Calculated properties

HSE06 on a learned potential's paths gives Sr migration by the vacancy mechanism in Sr5P8 in C2/m (charge: 2, path: the easiest) a migration barrier Em of 1.48 eV.
DFT (r2SCAN) predicts that Si_{i} migration in GeO2 in #152 (α-quartz, net charge +4) (remark: The lowest form's or the saddle's largest moves, in the smaller cell and then in HSE06, add up to over 0.8 Å, so HSE06's value is less sure) has a migration energy along [0 0 1] of 1.43 eV and an upper bound for the barrier height of long-range 3-D migration of 1.83 eV.
hybrid DFT (HSE06) predicts that Ni_{i} migration in LiTaO3 in #161 (rhombohedral, net charge 0) has an energy barrier for migration within the (0 0 1) plane of 0.74 eV.
hybrid DFT (HSE06) gives C migration by the interstitial mechanism in WS2 in P63/mmc (bulk 2H, charge 0) an energy barrier for migration within the (0 0 1) plane of 2.65 eV.
DFT (r2SCAN) predicts that Cl_{i} migration in SiC (4H, singly negative) (remark: this method missed its lab check) has a (0 0 1) in-plane migration barrier of 1.24 eV.
DFT (r2SCAN) predicts that Ti_{i} migration in In2O3 in #206 (bixbyite, net charge +4) (remark: In r2SCAN a form with the displaced host atom further from the guest, or the host further rearranged, lies up to 0.2 eV below the lowest compact form) has a migration energy (Em) for three-dimensional transport of 1.29 eV.
HSE06 on a learned potential's paths gives K_{i} migration in K2AuSb in #63 (ion charge: 1, path: the easiest) a migration barrier Em of 0.04 eV.
RPA+ on HSE06's orbitals predicts that Ni_{i} migration in AlN (wurtzite, net charge 0) (remark: this method missed its lab check) has a (0 0 1) in-plane migration barrier of 0.96 eV.